Calculated properties

Task: estimate the r2SCAN+rVV10 result for Cl6 Cs2 Cu1 Pb1 in I4/mmm.
Answer: volume of the conventional unit cell (Z = 2) 564.0 Å³

Q: What does GGA-PBEsol give for TaVMoIr in F-43m?
A: The volume of the conventional unit cell (16 atoms) is 238.3 Å³.

Task: estimate the GGA-PBEsol result for B4PAsSb2 in Pmm2.
Answer: volume of the conventional unit cell 120.3 Å³ and number of formula units Z 1

Task: estimate the GGA-PBEsol result for Al2 Ga1 In3 N6 in C2.
Answer: volume of the conventional unit cell (Z = 2) 309.8 Å³

Task: estimate the rev-vdW-DF2 result for Br1 H8 I1 Sb2 in P4mm.
Answer: volume of the conventional unit cell 194.1 Å³ and number of atoms in the cell 12

Task: estimate the GGA-PBEsol result for Pb1 S1 in R3m.
Answer: volume of the conventional unit cell (hexagonal axes) 551.2 Å³, number of formula units Z 9 and volume per atom 30.62 Å³

Q: What does r²SCAN give for MgScAlO4 in Imma?
A: The volume of the conventional unit cell is 299.4 Å³, the number of atoms in the cell is 28 and the volume per atom is 10.69 Å³.

Task: estimate the SevenNet-l3i5 (machine-learned potential) result for Ca4LaY3Ir4Zn4 in C2.
Answer: volume of the conventional unit cell 761.3 Å³ and number of formula units Z 2

Q: What does r²SCAN give for SrAu3Si in I4mm?
A: The volume of the conventional unit cell (10 atoms) is 213.1 Å³.

Task: estimate the GGA-PBEsol result for LaPb2 in I41/amd.
Answer: volume of the conventional unit cell (12 atoms) 391.0 Å³ and volume per atom 32.58 Å³

Task: estimate the r2SCAN+rVV10 result for Fe1 Li1 Se2 in P-42m.
Answer: volume of the conventional unit cell (8 atoms) 197.9 Å³

Task: estimate the r²SCAN result for Zr2ZnSi in P21/m.
Answer: volume of the conventional unit cell 147.4 Å³, number of formula units Z 2 and volume per atom 18.42 Å³

Q: What does GGA-PBEsol give for In1 N3 Sc2 in P-3m1?
A: The volume of the conventional unit cell is 139.4 Å³ and the number of atoms in the cell is 12.

Q: What does GGA-PBE give for Co1 Si1 in Pnma?
A: The volume of the conventional unit cell is 93.21 Å³ and the number of atoms in the cell is 8.

Task: estimate the GGA-PBEsol result for Al1 N4 Sc2 Y1 in Pmmm.
Answer: volume of the conventional unit cell 90.69 Å³, number of atoms in the cell 8 and volume per atom 11.34 Å³

Task: estimate the GGA-PBE result for Ba1 I2 O6 in C2/c.
Answer: volume of the conventional unit cell (36 atoms) 711.7 Å³

Task: estimate the GGA-PBEsol result for O4 Rb4 Ru1 in C2/m.
Answer: volume of the conventional unit cell 375.2 Å³, number of formula units Z 2 and volume per atom 20.85 Å³

Task: estimate the SevenNet-l3i5 (machine-learned potential) result for Au3Cu in P4/mmm.
Answer: volume of the conventional unit cell (Z = 1) 66.30 Å³

Q: What does LDA give for Cs1 P1 S2 in R-3m?
A: The volume of the conventional unit cell (hexagonal axes) is 269.6 Å³ and the number of atoms in the cell is 12.

Q: What does r2SCAN+U give for Fe1 Gd2 O7 Sb1 in Imma?
A: The volume of the conventional unit cell is 550.0 Å³ and the number of formula units Z is 4.

Task: estimate the HSE06 result for Ag8 Sn1 in I4/mmm.
Answer: volume of the conventional unit cell (18 atoms) 329.4 Å³

Q: What does PET-OMat-S (machine-learned potential) give for Al1 As2 B2 Sb1 in P3m1?
A: The volume of the conventional unit cell (Z = 1) is 112.2 Å³ and the volume per atom is 18.71 Å³.

Task: estimate the r²SCAN result for Hf3 Ni2 Si3 in Cmcm.
Answer: volume of the conventional unit cell 481.9 Å³ and number of atoms in the cell 32

Q: What does r²SCAN give for Ca1 Se8 Ti4 in R-3m?
A: The volume of the conventional unit cell (hexagonal axes) is 948.9 Å³, the number of atoms in the cell is 39 and the volume per atom is 24.33 Å³.

Task: estimate the r2SCAN+rVV10 result for Au1 Cs1 Pt2 Se4 in Cmmm.
Answer: volume of the conventional unit cell (Z = 2) 494.6 Å³ and volume per atom 30.91 Å³

Q: What does r²SCAN give for As2 Li3 Pt3 in I2<sub>1</sub>3?
A: The volume of the conventional unit cell (Z = 4) is 749.1 Å³ and the volume per atom is 23.41 Å³.

Task: estimate the RPBE result for Rh2NiCu2Al5 in C2/m.
Answer: volume of the conventional unit cell 288.8 Å³ and number of atoms in the cell 20

Task: estimate the PET-OMat-S (machine-learned potential) result for Mo1 W2 in Immm.
Answer: volume of the conventional unit cell 98.45 Å³ and number of atoms in the cell 6

Task: estimate the GGA-PBEsol result for S4 Se1 Sr6 Te1 in C2/m.
Answer: volume of the conventional unit cell (Z = 2) 689.5 Å³

Q: What does GGA-PBE give for MnGeO3 in R3c?
A: The volume of the conventional unit cell (hexagonal axes, 30 atoms) is 310.7 Å³ and the volume per atom is 10.36 Å³.

Task: estimate the r²SCAN result for Ir1 Ni5 in P4/mmm.
Answer: volume of the conventional unit cell (6 atoms) 67.98 Å³

Task: estimate the GGA-PBEsol result for Si-V.
Answer: volume of the conventional unit cell (1 atom) 14.87 Å³